DFT results

formula & symmetry & system & method & result \\
\hline
PbAuNd & P63/mmc & - & r²SCAN & closest Au–Pb contact distance 2.78 angstrom; closest Nd–Pb contact distance 3.41 angstrom \\
CdAsP & C2 & at p = 2 GPa & HSEsol & D(E) averaged from about 0.2 eV below to about 0.2 eV above EF 0.242 states/eV per atom \\
CdAgNaF4 & Imma & - & r²SCAN & distance to the convex hull 53 meV/atom; cohesive energy of the solid 3.41 eV per atom; density ρ 4.82 g/cc \\
InIr2La6 & C2/m & - & r²SCAN & calculated E_gap with SO coupling 0.00 eV \\